MoTa (Fd-3m) by DFT-PBEsol → volume of the unit cell (Z = 8) 261.6 Å³
Sn2WS3Te2Se (Cm) by rev-vdW-DF2 → volume of the unit cell (Z = 2) 459.3 Å³
Ru2BaGe2 (Fddd) by SevenNet-l3i5 (machine-learned potential) → volume of the unit cell 883.4 Å³, number of formula units Z 8, volume per atom 22.08 Å³
CaBaSe6 (Amm2) by TM → volume of the unit cell 475.4 Å³, number of formula units Z 2
Al2In6Ba (P4/mmm) by DFT-r2SCAN → volume of the unit cell 239.9 Å³, number of atoms in the cell 9, volume per atom 26.66 Å³
ZrSi2 (Cmcm) by DFT (LDA) → volume of the unit cell (Z = 4) 192.1 Å³
Pb2TiNbO6 (P4/mmm) by PET-OMat-S (machine-learned potential) → volume of the unit cell (10 atoms) 132.7 Å³, volume per atom 13.27 Å³
AuNb6Mo (Amm2) by DFT-PBEsol → volume of the unit cell 273.7 Å³, number of atoms in the cell 16
WNa3O4Cl (P4/nmm) by LAK → volume of the unit cell 288.9 Å³, number of atoms in the cell 18, volume per atom 16.05 Å³
TiTe2 (Fdd2) by PET-OMat-S (machine-learned potential) → volume of the unit cell (Z = 24) 2140 Å³
HgZn(SCN)4 (I-4) by DFT-r2SCAN → volume of the unit cell 568.4 Å³, number of formula units Z 2
In3NP2 (P3m1) by PET-OMat-S (machine-learned potential) → volume of the unit cell 137.0 Å³, number of formula units Z 1
Sn2Ge3Si3 (P3m1) by DFT (LDA) → volume of the unit cell 187.4 Å³, number of formula units Z 1
beryllium diphosphide (BeP2) (C222_1) by DFT-r2SCAN → volume of the unit cell 206.2 Å³, number of formula units Z 4, volume per atom 17.18 Å³
AlTe (P-3m1) by r2SCAN+rVV10 → volume of the unit cell 125.7 Å³, number of atoms in the cell 4
chalcopyrite CuBSe2 (I-42d) by DFT-HSE06 → volume of the unit cell (Z = 4) 271.3 Å³
FeK8Sb7S16 (C2) by r2SCAN+rVV10 → volume of the unit cell (Z = 2) 1834 Å³
auric selenide (Au2Se3) (Fdd2) by DFT-PBEsol → volume of the unit cell 908.2 Å³, number of atoms in the cell 40
AlGa3O6 (Cm) by DFT (LDA) → volume of the unit cell (20 atoms) 200.5 Å³
NbTiZr2Ge2 (P-4m2) by DFT (LDA) → volume of the unit cell 104.4 Å³, number of formula units Z 1
Al20Nb10PaLa4 (I4/m) by DFT-r2SCAN → volume of the unit cell 1345 Å³, number of atoms in the cell 70
Ta4Ba5O15 (P-3m1) by r2SCAN0 → volume of the unit cell (24 atoms) 340.6 Å³
NiSb2Te5 (P-3m1) by r2SCAN+rVV10 → volume of the unit cell (Z = 9) 2061 Å³
Pd3Y4 (R-3m) by DFT-r2SCAN → volume of the unit cell (hexagonal axes) 503.8 Å³, number of formula units Z 3, volume per atom 23.99 Å³